{"formula": "KY2OsO6", "sg": "P2_1/c, No. 14", "case": "189Os Mössbauer spectrum", "xc": "DFT (r2SCAN)", "isomer shift against a source of ¹⁸⁹Ir (Os) [mm/s]": -0.10}
{"formula": "Sc2MgZr2", "sg": "P-3m1, No. 164", "xc": "DFT (r2SCAN)", "elastic constant (C11) [GPa]": 115, "elastic constant (C12) [GPa]": 44.2, "elastic constant (C13) [GPa]": 30.7, "elastic constant (C33) [GPa]": 137, "elastic constant (C44) [GPa]": 31.5, "elastic constant (C14) [GPa]": -10.9}
{"formula": "Mo2Mn3Si", "sg": "P6_3/mmc, No. 194", "case": "(10-10) slab", "xc": "DFT (r2SCAN)", "work function [eV]": 4.5}
{"formula": "BiScSe3", "sg": "Fddd, No. 70", "xc": "r2SCAN+rVV10", "volume [Å³ per atom]": 28}
{"formula": "AlSb0.8125P0.1875/InAs heterojunction (substrate: GaSb(001))", "xc": "HSE06 + spin-orbit coupling", "electron barrier from the first layer into the second [eV]": -1.155, "hole barrier from the first layer into the second [eV]": 0.110, "calculated first layer's gap [eV]": 1.307, "calculated second layer's gap [eV]": 0.263}
{"formula": "Bi6CoO12", "sg": "P-1, No. 2", "xc": "DFT (r2SCAN)", "largest atomic moment [μB]": 2.03, "magnetisation [T]": 0.00, "lead of parallel spins over the best other order [meV per magnetic atom]": -4}
{"formula": "Sr2BiRhO6", "sg": "C2/m, No. 12", "xc": "DFT (r2SCAN)", "elastic constant (C44) [GPa]": 26.6, "elastic constant (C55) [GPa]": 77.0, "elastic constant (C66) [GPa]": 16.7, "elastic constant (C15) [GPa]": 1.9, "elastic constant (C25) [GPa]": -20.1, "elastic constant (C35) [GPa]": -11.1}
{"formula": "Zr2Pd2InBi", "sg": "I-42d", "xc": "HSE06 + spin-orbit coupling", "undoped Seebeck coefficient (a, 300 K) [μV/K]": -302, "undoped Seebeck coefficient (a, 600 K) [μV/K]": -169, "undoped Seebeck coefficient (a, 900 K) [μV/K]": -132, "undoped Seebeck coefficient (c, 300 K) [μV/K]": -291, "undoped Seebeck coefficient (c, 600 K) [μV/K]": -219, "undoped Seebeck coefficient (c, 900 K) [μV/K]": -179}
{"formula": "Mg5NiAg6", "sg": "Immm, No. 71", "xc": "DFT (r2SCAN)", "absorption of a small sphere in water (400 to 700 nm) [μm²/μm³]": 16, "absorption of a small sphere in water (700 to 1350 nm) [μm²/μm³]": 2.7}
{"formula": "Ni2Rh3Ir2", "sg": "P-1, No. 2", "xc": "DFT (r2SCAN)", "field gradient Vzz (Ni) [×10²¹ V/m²]": 0.98, "field gradient's asymmetry (Ni)": 0.54, "quadrupole coupling size (Ni) [MHz]": 3.82, "highest NQR line (Ni) [MHz]": 2.00}
{"formula": "Al2PAs", "sg": "R-3m", "case": "+2.4% biaxial strain in the (0001) plane", "xc": "r2SCAN-L", "calculated band gap [eV]": 0.0}
{"formula": "LaAuS2", "sg": "Pbcm, No. 57", "case": "neutral Cu(i) center, simulation box of 32 atoms", "xc": "hybrid DFT (HSE06)", "calculated widest gap near the Fermi level [eV]": 1.972, "calculated gap between filled and empty levels [eV]": 0.000}
{"formula": "In4GaAlAs6", "sg": "Pm, No. 6", "case": "neutral H(i) center, supercell size: 24 atoms, reference: pure elements", "xc": "hybrid DFT (HSE06)", "remark": "doubtful: it includes the strain energy of another functional's geometry", "defect formation energy [eV]": 1.6}
{"formula": "LiPdIn2", "sg": "Fm-3m, No. 225", "xc": "DFT (r2SCAN)", "mean phonon frequency (Li) [cm-1]": 309, "mean phonon frequency (Pd) [cm-1]": 96, "mean phonon frequency (In) [cm-1]": 105}
{"formula": "Hf3Ag4", "sg": "I4/mmm, No. 139", "xc": "DFT (r2SCAN)", "plasma frequency [eV]": 3.37, "rms Fermi velocity [×10⁵ m/s]": 4.97, "resistivity times mean free path [×10⁻¹⁶ Ω m²]": 22.8, "lowest plasma frequency [eV]": 2.10, "highest plasma frequency [eV]": 3.85, "resistivity times mean free path along best axis [×10⁻¹⁶ Ω m²]": 17.7}
{"formula": "TiVWAl", "sg": "F-43m", "xc": "DFT (r2SCAN)", "bulk modulus [GPa]": 168}
{"formula": "Fr2CrS2", "sg": "Ibam, No. 72", "xc": "r2SCAN+rVV10", "field gradient Vzz (Fr) [×10²¹ V/m²]": -12.6, "field gradient's asymmetry (Fr)": 0.50, "field gradient Vzz (Cr) [×10²¹ V/m²]": -3.34, "field gradient's asymmetry (Cr)": 0.37, "quadrupole coupling size (Cr) [MHz]": 12.1, "highest NQR line (Cr) [MHz]": 6.20}
{"formula": "FeZr4S8", "sg": "C2/m", "xc": "DFT (r2SCAN)", "states at the Fermi level [per eV per atom]": 0.34}
{"formula": "RbYSTe", "sg": "R3m, No. 160", "case": "in the unit cell of CsYSTe", "xc": "DFT (r2SCAN)", "lowest optical phonon at the zone centre (negative if imaginary) [cm⁻¹]": 54.96, "mean electronic relative permittivity": 5.138, "long-wavelength refractive index (mean over directions)": 2.267, "birefringence (extraordinary less ordinary index)": -0.319}
{"formula": "HfTiSbP", "sg": "P6_3mc, No. 186", "xc": "DFT (r2SCAN)", "colour CIELAB (L*)": 74, "colour CIELAB (a*)": 2, "colour CIELAB (b*)": 2, "colour CIELAB (C*)": 2}
{"formula": "WRu2Zn", "sg": "P4/mmm, No. 123", "case": "(110) slab, 4.3 Å thick film", "xc": "vdW-DF3-opt1", "remark": "doubtful: it includes the strain energy of another functional's geometry", "surface energy [J/m²]": 2.5}
{"formula": "VSb3(PO4)4", "sg": "Pm, No. 6", "xc": "r2SCAN+U", "effective density of valence states at 300 K [per cm³]": 1.2e+20, "distance to the next valence band of its spin [eV]": 0.16, "distance to the valence top of the other spin [eV]": 0.01}
{"formula": "Fe2SeS3", "sg": "Pm", "xc": "r2SCAN + spin-orbit coupling", "r2SCAN gap with the coupling [eV]": 1.08}
{"formula": "Sr4Al6WO16", "sg": "I-43m, No. 217", "xc": "DFT (r2SCAN)", "shear modulus [GPa]": 45.3, "Young's modulus [GPa]": 116, "Poisson ratio": 0.28, "density [g/cm³]": 3.65, "hydrostatic bulk modulus [GPa]": 85.8, "universal anisotropy index": 0.71}